Calculated properties

DFT-r2SCAN run on MgIrGe in Pnma finished: per-atom electron population of the occupied Ir(5d) states = 8.3, Ir 5d-band center vs. E_F (occupied states) = -3.09 eV, per-atom electron population of the occupied Ge(4s) states = 1.5, Ge 4s-band center vs. E_F (occupied states) = -9.65 eV, per-atom electron population of the occupied Ge(4p) states = 3.3, Ge 4p-band center vs. E_F (occupied states) = -4.20 eV
DFT-r2SCAN run on Ga2GeSe in I-42d finished: per-atom electron population of the occupied Ga(4s) states = 1.1, gallium 4s band centre (filled states only, valence band top at zero) = -6.38 eV, per-atom electron population of the occupied Ga(4p) states = 1.8, per-atom electron population of the occupied Ge(4s) states = 1.2, germanium 4s band centre (filled states only, valence band top at zero) = -8.45 eV, per-atom electron population of the occupied Ge(4p) states = 3.0
DFT-r2SCAN run on AgBa2O6Os in I4/m finished: per-atom electron population of the occupied Ag(4d) states = 9.8, silver 4d band centre (filled states only, valence band top at zero) = -2.65 eV, per-atom electron population of the occupied Ba(5p) states = 5.9, barium 5p band centre (filled states only, valence band top at zero) = -12.06 eV, per-atom electron population of the occupied Os(5d) states = 4.8, osmium 5d band centre (filled states only, valence band top at zero) = -6.18 eV
DFT-r2SCAN run on Ag5La6Zn in Immm finished: per-atom electron population of the occupied Zn(3d) states = 9.9, Zn 3d-band center vs. E_F (occupied states) = -7.15 eV